Calculated properties

Within PBEsol+SOC, cesium potassium sodium telluride (CsKNa2Te2) (P4mm, no. 99) is found to have a calculated Eg (direct) of 1.617 eV. The point defect Fe_Al in a-Al50N50 (at.%) was studied in HSE06 (remark: this method missed its lab check in oxides; a learned potential made the glass; only 2 of 6 sites gave a value), where its trap level σ over sites (vertical transition -1 → -2, energies from Ev) equals 0.12 eV. Within rVV10, the point defect Nb_Mo in molybdenum trichloride oxide (P2_1/c, no. 14) (substituted fraction x = 1/8) is found to have a calculated energy gap between occupied and unoccupied states of 0.878 eV. intermetallic Zr2TaAl2 (P4/mbm, no. 127) was studied in r2SCAN, where its absolute value of eQV_zz/h at the tantalum nucleus equals 1399 MHz, its maximum tantalum nuclear quadrupole resonance (NQR) frequency equals 300 MHz, its electric field gradient Vzz at Al equals 1.09 ×10²¹ V/m², its electric field gradient asymmetry η at the aluminum nucleus equals 0.67, its absolute value of eQV_zz/h at the aluminum nucleus equals 3.86 MHz and its maximum aluminum nuclear quadrupole resonance (NQR) frequency equals 1.08 MHz. Fe3Al2Si4(010) (Cmcm) on As2S3(010) (P2_1/c) was studied in r2SCAN+rVV10 with HSE06 band edges (remark: this method failed a lab check: a barrier's change between two metals on one substrate), where its Schottky barrier to the conduction band equals 0.77 eV and its Schottky barrier to the valence band equals 1.94 eV. Within r2SCAN+U+rVV10, α-VTeO4 (P2_1/c, no. 14) (absolute temperature 600 K) is found to have an intragrain lattice thermal conductivity along a for a grain size of 100 nm of 1.7 W m-1 K-1, a lattice thermal conductivity along the b axis within a single 100 nm grain of 1.9 W m-1 K-1 and a c-axis lattice thermal conductivity of a single 100 nm grain of 3.7 W m-1 K-1. cesium zinc oxide (Cs4ZnO3) (P2_1/c, no. 14) was studied in r2SCAN+rVV10, where its calculated direct band gap equals 2.46 eV. Within r2SCAN shifted to the HSE06 gap + SOC, rhombohedral silver bismuth diselenide (R-3m, no. 166) is found to have a calculated absorption onset relative to the band gap of 0.55 eV, a photon energy hν at the 10 per micron onset of direct absorption of 1.33 eV, an α at 589 nm (direct transitions only) of 81 per μm and an ideal solar cell efficiency for a 0.5 μm thick absorber with direct absorption only of 8.5 %. Within r2SCAN+rVV10, Cd3 S1 Te2 (Imm2, no. 44) is found to have an E_f of -0.6 eV/atom. Am1 I2 S2 (P-1, no. 2) was studied in HSE06, where its calculated band-gap energy equals 0.7 eV. Li4Ca3Si2N6 (P-1) was studied in r2SCAN+U ΔSCF, scaled to measurement, where its estimated lowest 4f→5d absorption energy of Ce³⁺ equals 1.61 eV. Within r2SCAN with HSE06 band edges, the point defect C_P in Cu1 In2 P1 S2 (I-4m2, no. 119) (under the most favorable growth conditions for the defect) is found to have an E_f(q = 0, EF = E_VBM) of 2.60 eV and an E_f(q = -1, EF = E_VBM) of 2.65 eV. Within r2SCAN+U+rVV10, thallium nickel cobalt chloride (TlNiCoCl6) (P312, no. 149) is found to have a nearest-neighbour Co–Cl distance of 2.28 Å, a nearest-neighbour Ni–Cl distance of 2.39 Å and a nearest-neighbour Tl–Cl distance of 3.12 Å. the a-Y0.6Si0.4O1.7/GaN interface was studied in r2SCAN with hybrid band edges (remark: a learned potential made the glass), where its valence band step from Y0.6Si0.4O1.7 to GaN equals 1.338 eV. B1 C1 Ni1 Sm1 (001) (P4/nmm, no. 129) (spin-paired calculation) was studied in r2SCAN, where its work function equals 2.7 eV. Electron transport in zircon-type holmium vanadate was studied in HSE06, where its highest power factor normalised by the relaxation time at room temperature equals 4.3 ×10¹⁰ W/(m K² s), its highest power factor normalised by the relaxation time at 600 K equals 12 ×10¹⁰ W/(m K² s) and its highest power factor normalised by the relaxation time at 900 K equals 20 ×10¹⁰ W/(m K² s). Within r2SCAN, Ba2Pt6ZnP (R-3m) is found to have an imaginary part of the dielectric constant due to interband transitions at 3 eV of 13 and an imaginary part of the dielectric constant due to interband transitions at 5 eV of 5.6. Within PET-MAD-S 1.6+D3(BJ) (machine-learned potential), BaMgH2O2At2 (Cm) (remark: doubtful: it relaxed to a cell whose proportions differ from the given one's by over 8%) is found to have a frequency of the lowest Γ-point optical mode (negative values denote imaginary frequencies) of 34.61 cm⁻¹. Within PBEsol, the point defect Hf_V in Cr3Si-type V3Pt (8.33% Hf-doped) is found to have a density of states within about 0.4 eV of the Fermi energy of 1.155 states/eV per atom. intermetallic Sc3In2 (R-3m, no. 166) was studied in r2SCAN, where its rigidity modulus equals 41.3 GPa, its Young's modulus E equals 104 GPa, its Poisson's coefficient ν equals 0.25, its density ρ equals 5.28 g/cm^3, its inverse volume compressibility equals 70.1 GPa and its universal anisotropic index equals 1.9. Within r2SCAN+rVV10, Sc2Te3 (Immm) (at 600 K) is found to have a frequency below which phonons contribute 50% of κL in 100 nm grains of 63 cm⁻¹ and a frequency below which phonons contribute 90% of κL in 100 nm grains of 128 cm⁻¹. Al1 Ba1 Ge1 La1 O6 (F-43m, no. 216) (temperature: 300) was studied in r2SCAN, where its κph ∥ c (300 K, BTE, r2SCAN) equals 3.53 W m-1 K-1 and its increase in κL from natural abundance to isotopically pure at room temperature in r2SCAN equals 0.3 %. Within r2SCAN with HSE06 band edges, F vacancy in Cs2BeF4 (P21/c) (site 4e at 0.03 0.66 0.42) is found to have a ZPL (h⁺ capture at q = 0) of 7.06 eV, an E_rel (h⁺ capture at q = 0) of 1.56 eV, a ⟨ħω⟩ (h⁺ capture, initial q = 0) of 63 meV, a classical hole capture barrier from the configuration coordinate diagram (initial charge 0) of 4.84 eV, a peak emission energy Eem for hole capture at charge 0 (if radiative) of 5.50 eV and a 300 K emission peak width (FWHM) for capture of a VBM hole by the 0 charge state of 0.81 eV. Within r2SCAN, K2Mn2STeSe (Cm) is found to have a net magnetization of 1.4 Bohr magnetons per atom. TlMn(BO3)2 (P-1) was studied in r2SCAN+U, where its energy separation to the next valence band of the same spin equals 0.76 eV. Ag4Zn (Immm) was studied in r2SCAN, where its nearest-neighbour Ag–Ag distance equals 2.79 Å and its nearest-neighbour Ag–Zn distance equals 2.82 Å. Within r2SCAN, Cs2KPdF6 (I4/mmm) is found to have an absolute value of eQV_zz/h at the potassium nucleus of 1.65 MHz and a maximum potassium nuclear quadrupole resonance (NQR) frequency of 0.825 MHz. A neutral Hf interstitial in Li2CaHfF8 (I-4) (24-atom cell) was studied in MS1 (remark: doubtful: differences from other cells or methods may come from unequal k-meshes, smearings or other settings), where its largest single-site spin moment (m_max) equals 0.605 μ_B. suredaite (PbSnS3) was studied in HSE06 + SOC, where its conductivity-to-relaxation-time ratio (undoped, a direction, 900 K) equals 0.00062 ×10¹⁸ per Ω m s, its intrinsic b-axis conductivity per unit relaxation time (σb/τ) at T = 900 K equals 0.0011 ×10¹⁸ per Ω m s and its c-axis electrical conductivity per relaxation time σ/τ of the undoped material at 900 K equals 0.00059 ×10¹⁸ per Ω m s. barium aluminum nitride (Ba3AlN3) (P-1, no. 2) was studied in HSE06, where its calculated band-gap energy equals 1.3 eV. intermetallic Hf2PdPtSn2 (Pm, no. 6) was studied in r2SCAN, where its energy spacing of the two uppermost valence bands equals 0.00 eV. intermetallic Y2PtAgGa4 (Amm2, no. 38) was studied in r2SCAN, where its absorption cross section per particle volume (C_abs/V) for a small sphere immersed in water, 400 to 700 nm equals 14 μm²/μm³ and its absorption cross section per particle volume (C_abs/V) for a small sphere immersed in water, 700 to 1350 nm equals 4.6 μm²/μm³.